Calculated properties

According to DFT-r2SCAN, Ti7Sn4 (R-3m) has a bulk modulus K of 104 GPa.